With HSE06 hybrid DFT, we obtain for KNaCdO2 [C2/m] (on the lattice of RbNaCdO2) a calculated min. direct gap of 2.343 eV.

With r2SCAN meta-GGA, we obtain for Ag₂As₂O₇ [C2/m, #12] a stiffness coefficient c11 of 85.0 GPa, a stiffness coefficient c12 of 53.1 GPa, a stiffness coefficient c13 of 64.5 GPa, a stiffness coefficient c22 of 169 GPa, a stiffness coefficient c23 of 102 GPa and a stiffness coefficient c33 of 123 GPa.

With Boltzmann equation in r²SCAN, with Be's mass set to 112.4, we obtain for Be2Ge2AsP3 [C2] (temperature: 300, mass of: Be, mass: 112.4) a wave-like tunneling fraction of the lattice thermal conductivity at room temperature from the Boltzmann transport equation in r2SCAN with the mass of one element altered of 0.16 %, a 4-phonon to total scattering rate ratio τ_4ph⁻¹/τ_tot⁻¹ for heat-carrying modes with one element's mass rescaled (phonon BTE, r2SCAN, 300 K) of 5.0 %, a phonon MFP at 50% κL accumulation at room temperature from the r2SCAN BTE with the atomic mass of one element modified of 305.5 nm, a lattice thermal conductivity along the a axis at room temperature from the Boltzmann transport equation in r2SCAN with the atomic mass of one element changed of 32.23 W m⁻¹ K⁻¹, a r2SCAN lattice thermal conductivity κ_lat in the b direction at room temperature from the Boltzmann transport equation with one element's mass altered of 31.12 W m⁻¹ K⁻¹ and a c-axis lattice thermal conductivity at room temperature from the Boltzmann transport equation in r2SCAN with the atomic mass of one element altered of 33.90 W m⁻¹ K⁻¹.

With r2SCAN meta-GGA, we obtain for BaAu₆Ga [R3̄m, #166] a N(EF) with SOC of 0.24 per eV per atom.

Calculations on Zn2Ge2AsP3 [C2] with r2SCAN meta-GGA yield a stiffness coefficient c11 of 150 GPa, a stiffness coefficient c12 of 56.7 GPa, a stiffness coefficient c13 of 36.5 GPa, a stiffness coefficient c22 of 129 GPa, a stiffness coefficient c23 of 56.0 GPa and a stiffness coefficient c33 of 149 GPa.

With HSE06 + spin-orbit coupling, we obtain for electrons in SrCa3Si2 [Pmc21] a maximum power factor per unit relaxation time (PF/τ) for Seebeck magnitudes ≥ 100 μV/K at room temperature of 3.2 ×10¹⁰ W/(m K² s) and a maximum power factor per unit relaxation time (PF/τ) for Seebeck magnitudes ≥ 100 μV/K at 600 K of 19 ×10¹⁰ W/(m K² s).

Calculations on LaCuPCl [R3̄m, #166] with r²SCAN+rVV10 yield a mh (∥ ab) of 2.5 m0 and a mh* along c of 49 m0.

With DFT-LDA, we obtain for CsNa2YCl6 [R3] an enthalpy of formation of -2.25 eV/atom.

With r2SCAN meta-GGA, we obtain for Zr3Pd2Al7 [R-3m] a plasma frequency ωp of 3.08 eV, a Fermi-surface rms average of vF of 4.66 ×10⁵ m/s, a figure of merit ρ0λ of 26.2 ×10⁻¹⁶ Ω m², a plasma frequency along the direction where it is lowest of 2.82 eV, a largest intraband plasma frequency of 3.20 eV and a resistivity × MFP along the best axis of 24.9 ×10⁻¹⁶ Ω m².

Calculations on a neutral chromium vacancy in NaLi₂CrO₄ [I4̄2m, #121] (32-atom host supercell) with HSE06 hybrid DFT (remark: doubtful: the run may have ended in a false, metastable or unconverged electronic or spin state) yield a calculated largest Eg near the Fermi energy of 0.774 eV, a calculated E_LUMO − E_HOMO of 0.099 eV and a net magnetic moment of the simulation cell (spin only) of 4 μ_B.

With r²SCAN+rVV10, we obtain for Sr₂SnBi₄ [P4̄m2, #115] a reflectance trough wavelength of 560 nm and a reflectance R(λ_dip) of 38 %.

With r2SCAN meta-GGA, we obtain for gamma-Mg₂GeO₄ a dimensionless Fröhlich hole–LO-phonon coupling strength of 3.8 and an electron polaron coupling constant α of 1.4.